Computed values

Within r²SCAN+rVV10, NdOI (space group P4/nmm) is found to have a volume of the unit cell of 152.4 Å³, a number of atoms in the cell of 6 and a volume per atom of 25.40 Å³.
SnPb3Se4 (space group Pm-3m) was studied in MACE-MPA-0 (machine-learned potential), where its volume of the unit cell equals 236.8 Å³, its number of atoms in the cell equals 8 and its volume per atom equals 29.60 Å³.